Calculated properties

r2SCAN+rVV10 run on VZr2Te4 (#12) finished: absolute value of eQV_zz/h at the vanadium nucleus = 1.14 MHz, highest NQR transition frequency for V = 0.227 MHz
DFT-r2SCAN run on Au11CaGe (#12) finished: absolute value of eQV_zz/h at the germanium nucleus = 48.7 MHz, highest NQR transition frequency for Ge = 8.10 MHz
DFT-r2SCAN run on BaBiO(BO3) (C2/m) finished: absolute value of eQV_zz/h at the bismuth nucleus = 886 MHz, highest NQR transition frequency for Bi = 146 MHz, zz component of the B electric-field-gradient tensor in its principal axis system = 3.07 ×10²¹ V/m², B quadrupolar asymmetry parameter ηQ = 0.00, absolute value of eQV_zz/h at the boron nucleus = 3.01 MHz, highest NQR transition frequency for B = 1.51 MHz
r2SCAN+rVV10 run on RbGdTeS (R3m) finished: absolute value of eQV_zz/h at the gadolinium nucleus = 128 MHz, highest NQR transition frequency for Gd = 63.8 MHz, zz component of the Te electric-field-gradient tensor in its principal axis system = 2.98 ×10²¹ V/m², Te quadrupolar asymmetry parameter ηQ = 0.01, zz component of the S electric-field-gradient tensor in its principal axis system = -0.69 ×10²¹ V/m², S quadrupolar asymmetry parameter ηQ = 0.02
r2SCAN+rVV10 run on AuRb5OBr2 (#63) finished: absolute value of eQV_zz/h at the bromine nucleus = 20.7 MHz, highest NQR transition frequency for Br = 11.6 MHz
DFT-r2SCAN run on In2Sr4Ba (#166) finished: absolute value of eQV_zz/h at the indium nucleus = 3.66 MHz, highest NQR transition frequency for In = 0.610 MHz
DFT-r2SCAN run on Al2CuSe4 (#121) finished: absolute value of eQV_zz/h at the aluminum nucleus = 0.821 MHz, highest NQR transition frequency for Al = 0.246 MHz, zz component of the Se electric-field-gradient tensor in its principal axis system = -7.79 ×10²¹ V/m², Se quadrupolar asymmetry parameter ηQ = 0.42
r2SCAN+rVV10 run on HgGe2S4 (#87) finished: absolute value of eQV_zz/h at the sulfur nucleus = 28.0 MHz, highest NQR transition frequency for S = 14.7 MHz
DFT-r2SCAN run on Pd9Sc2Ca (#123) finished: absolute value of eQV_zz/h at the scandium nucleus = 0.471 MHz, highest NQR transition frequency for Sc = 0.101 MHz
DFT-r2SCAN run on KS2AtO8 (#12) finished: absolute value of eQV_zz/h at the sulfur nucleus = 9.07 MHz, highest NQR transition frequency for S = 4.67 MHz, zz component of the At electric-field-gradient tensor in its principal axis system = -492 ×10²¹ V/m², At quadrupolar asymmetry parameter ηQ = 0.06
DFT-r2SCAN run on AlAu4Ti (#12) finished: absolute value of eQV_zz/h at the aluminum nucleus = 3.39 MHz, highest NQR transition frequency for Al = 0.945 MHz
r2SCAN+rVV10 run on NbO2Br (Pnma) finished: absolute value of eQV_zz/h at the bromine nucleus = 189 MHz, highest NQR transition frequency for Br = 95.5 MHz
r2SCAN+U run on PuSr2KBr8 (#10) finished: absolute value of eQV_zz/h at the strontium nucleus = 16.0 MHz, highest NQR transition frequency for Sr = 2.60 MHz
DFT-r2SCAN run on OsScCaO6 (#163) finished: absolute value of eQV_zz/h at the scandium nucleus = 8.13 MHz, highest NQR transition frequency for Sc = 1.74 MHz, zz component of the O electric-field-gradient tensor in its principal axis system = 3.25 ×10²¹ V/m², O quadrupolar asymmetry parameter ηQ = 0.72, absolute value of eQV_zz/h at the oxygen nucleus = 2.01 MHz, highest NQR transition frequency for O = 0.558 MHz
DFT-r2SCAN run on Ta3HfMg2N6 (#12) finished: absolute value of eQV_zz/h at the hafnium nucleus = 626 MHz, highest NQR transition frequency for Hf = 132 MHz
DFT-r2SCAN run on LaVO2(IO3)4·H2O (#4) finished: absolute value of eQV_zz/h at the vanadium nucleus = 8.44 MHz, highest NQR transition frequency for V = 1.72 MHz